Calculated properties

Calculations on amorphous Zr32Cu31Ta19P18 with r²SCAN (remark: a learned potential made the glass) yield a D(EF) of 0.61 per eV per atom and an unrenormalised electronic heat capacity coefficient of 1.7 ×10⁻⁴ k_B/K per atom.

Calculations on C20H12N4NiS8 in P-1 (at 4 GPa) with PBEsol+DMFT yield an electronic heat capacity coefficient of 22.68 mJ/(mol K²).

With PBEsol+DMFT, we obtain for CoAu2Ni2 in I4mm an electronic heat capacity coefficient of 77.20 mJ/(mol K²).

With r²SCAN, we obtain for ordered Ga0.75Al0.25N in Cm a mean atomic volume Vat (T = 300 K) of 11.23 A^3/atom, a density at 300 K of 5.40 g cm⁻³, a static bulk modulus of 201 GPa, a B(0 K) of 196 GPa, a B(300 K) of 195 GPa and a heat capacity Cp at 300 K of 34.0 J/(mol K).

With r²SCAN, we obtain for HfTi2N in Cmmm a constant-volume heat capacity at 50 K of 14.0 J/(mol K), a constant-volume heat capacity at 100 K of 38.8 J/(mol K), a constant-volume heat capacity at 200 K of 68.8 J/(mol K), a constant-volume heat capacity at 298 K of 82.0 J/(mol K), a constant-volume heat capacity at 600 K of 94.4 J/(mol K) and a constant-volume heat capacity at 1000 K of 98.0 J/(mol K).

Calculations on CaCO3 in P321 with r²SCAN yield a S_vib at 50 K of 8.0 J/(mol K), a S_vib at 100 K of 27.0 J/(mol K), a S_vib at 200 K of 63.5 J/(mol K), a S_vib at 298 K of 92.5 J/(mol K), a S_vib at 600 K of 156.5 J/(mol K) and a S_vib at 1000 K of 212.5 J/(mol K). When CaCO3 (marble (calcite), R-3c) is measured, the standard entropy is 92.9 J/(mol K) (298 K).

Calculations on V-phase Ti4Ni4Si7 with r²SCAN yield an energy above the convex hull of 0.0 meV atom⁻¹, a cohesive energy of 5.39 eV/atom, a total DOS at the Fermi energy of 0.51 per eV per atom, a bare Sommerfeld coefficient of 17.8 mJ/(mol K²) and a ρ_calc of 5.39 g cm⁻³.

With r2SCAN+rVV10, we obtain for amorphous Al79Zr21 oxynitride with 25% N (remark: a learned potential made the glass) a lattice vibrational entropy at 300 K of 1.68 k_B per atom and a zero-point vibrational energy of 86.5 meV atom⁻¹.

With r²SCAN, we obtain for La2Ni in C2/m an energy above the convex hull of 17 meV atom⁻¹, a cohesive energy of 4.37 eV/atom, a total DOS at the Fermi energy of 0.91 per eV per atom, a bare Sommerfeld coefficient of 6.45 mJ/(mol K²) and a ρ_calc of 6.60 g cm⁻³.

With r²SCAN, we obtain for HfPTe in Immm an energy above the convex hull of 47 meV atom⁻¹, a cohesive energy of 4.96 eV/atom, a total DOS at the Fermi energy of 0.07 per eV per atom, a bare Sommerfeld coefficient of 0.51 mJ/(mol K²), a ρ_calc of 8.23 g cm⁻³ and an E_form (SOC) of -0.955 eV/atom.

Calculations on YScNiPt in F-43m with r²SCAN yield an energy above the convex hull of 103 meV atom⁻¹, a cohesive energy of 5.43 eV/atom, a total DOS at the Fermi energy of 0.61 per eV per atom, a bare Sommerfeld coefficient of 5.80 mJ/(mol K²), a ρ_calc of 8.69 g cm⁻³ and an E_form (SOC) of -0.803 eV/atom.

With r²SCAN, we obtain for Na5HgS3 in C2/c an energy above the convex hull of 70 meV atom⁻¹, a cohesive energy of 2.67 eV/atom, a total DOS at the Fermi energy of 0.05 per eV per atom, a bare Sommerfeld coefficient of 1.08 mJ/(mol K²), a ρ_calc of 3.22 g cm⁻³ and an E_form (SOC) of -1.036 eV/atom.

Calculations on MgAl2Se4 in P-42m with PBEsol yield a frequency of the lowest Γ-point optical mode (negative values denote imaginary frequencies) of 83.26 1/cm, a mean clamped-ion dielectric constant of 5.710, an average linear thermal expansion coefficient at 300 K of 6.472 ppm/K, a Gruneisen gamma at 300 K of 0.517, an isobaric heat capacity Cp at T = 300 K of 158.97 J/(mol K) and a S at 298.15 K of 226.66 J/(mol K).

Calculations on Cs2NaMn(CN)6 in P2_1/c with r²SCAN yield a S_vib at 50 K of 80 J/(mol K), a S_vib at 100 K of 179 J/(mol K), a S_vib at 200 K of 334 J/(mol K), a S_vib at 298 K of 448 J/(mol K), a S_vib at 600 K of 675 J/(mol K) and a S_vib at 1000 K of 858 J/(mol K).

With r²SCAN, we obtain for CuGePS in R3m an energy above the convex hull of 0.0 meV atom⁻¹, a cohesive energy of 3.82 eV/atom, a total DOS at the Fermi energy of 0.02 per eV per atom, a bare Sommerfeld coefficient of 0.20 mJ/(mol K²) and a ρ_calc of 4.42 g cm⁻³.

With r²SCAN, we obtain for BaMg2FeH8 in P-3m1 a constant-volume heat capacity at 50 K of 24 J/(mol K), a constant-volume heat capacity at 100 K of 59 J/(mol K), a constant-volume heat capacity at 200 K of 104 J/(mol K), a constant-volume heat capacity at 298 K of 142 J/(mol K), a constant-volume heat capacity at 600 K of 218 J/(mol K) and a constant-volume heat capacity at 1000 K of 260 J/(mol K).

Calculations on MgZr2Rh in P4mm (at 6 GPa) with PBEsol+DMFT yield an electronic heat capacity coefficient of 3.752 mJ/(mol K²).

With r²SCAN, we obtain for CoPdPtAu in P4mm an energy above the convex hull of 73 meV atom⁻¹, a cohesive energy of 4.53 eV/atom, a total DOS at the Fermi energy of 0.54 per eV per atom, a bare Sommerfeld coefficient of 5.12 mJ/(mol K²), a ρ_calc of 15.56 g cm⁻³ and an E_form (SOC) of -0.047 eV/atom.

Calculations on amorphous Ni55Zr26N10W9 with r²SCAN (remark: a learned potential made the glass) yield a D(EF) of 0.67 per eV per atom and an unrenormalised electronic heat capacity coefficient of 1.9 ×10⁻⁴ k_B/K per atom.

Calculations on Hf2TiZn3 in P4/mmm with r²SCAN yield an energy above the convex hull of 21 meV atom⁻¹, a cohesive energy of 3.87 eV/atom, a total DOS at the Fermi energy of 0.25 per eV per atom, a bare Sommerfeld coefficient of 3.48 mJ/(mol K²), a ρ_calc of 9.89 g cm⁻³ and an E_form (SOC) of -0.231 eV/atom.

With r²SCAN, we obtain for Ce3Pr5N8 in R-3m an energy above the convex hull of 4 meV atom⁻¹, a total DOS at the Fermi energy of 0.53 per eV per atom, a bare Sommerfeld coefficient of 20.0 mJ/(mol K²), a ρ_calc of 7.51 g cm⁻³ and a total magnetization excluding the 4f moments of praseodymium of 0.00 μB per formula unit.

Calculations on Rh6Al2B in Fm-3m with r²SCAN yield an energy above the convex hull of 68 meV atom⁻¹, a cohesive energy of 5.67 eV/atom, a total DOS at the Fermi energy of 0.62 per eV per atom, a bare Sommerfeld coefficient of 13.14 mJ/(mol K²) and a ρ_calc of 9.53 g cm⁻³.

Calculations on Zr2FeIr3 in R-3m with r²SCAN yield an energy above the convex hull of 18 meV atom⁻¹, a cohesive energy of 6.98 eV/atom, a total DOS at the Fermi energy of 0.71 per eV per atom, a bare Sommerfeld coefficient of 9.96 mJ/(mol K²), a ρ_calc of 13.81 g cm⁻³ and an E_form (SOC) of -0.750 eV/atom.

Calculations on Y3CuGa12 in P4/mmm with r²SCAN yield an energy above the convex hull of 97 meV atom⁻¹, a cohesive energy of 3.52 eV/atom, a total DOS at the Fermi energy of 0.28 per eV per atom, a bare Sommerfeld coefficient of 10.7 mJ/(mol K²) and a ρ_calc of 6.62 g cm⁻³.